When Cu3 Nb1 S2 Se2 (No. 35) is calculated with r2SCAN meta-GGA, the slope of Eg(T) at 300 K from lattice expansion alone is 0.03 meV/K, the zero-point lattice expansion (ZPLE) contribution to the band gap ZPR is 4 meV and the ΔEg(300 K) from thermal expansion (incl. zero-point) is 10 meV.